Simulation summary

Ca2MgSi2O7 (P21/c) / DFT (r2SCAN) / electron mass (at 15° from a): 0.45 m_e / electron mass (along b): 0.47 m_e / electron mass (at 15° from the normal to the ab plane): 0.52 m_e
V12Ga3As (vanadium gallium arsenide) (Pmmm) / DFT (r2SCAN) / density: 6.91 g/cm³
wolframite InNbO4, vanadium incorporated on the Nb sublattice / hybrid DFT (HSE06) / emission width at 300 K (hole capture at charge -1): 0.68 eV
K3Ag4F12 (Im-3) / DFT (r2SCAN) / states at the Fermi level: 0.28 per eV per atom